Simulation summary

r2SCAN+U run on ScW4O12 in No. 12 finished: mean net atomic charge of Sc from Bader analysis = 2.12 e, mean net atomic charge of W from Bader analysis = 3.02 e, mean net atomic charge of O from Bader analysis = -1.18 e
r2SCAN+U run on W(AsO3)(AsO4) in P-3 finished: total magnetic moment per atom = 0.00 Bohr magnetons per atom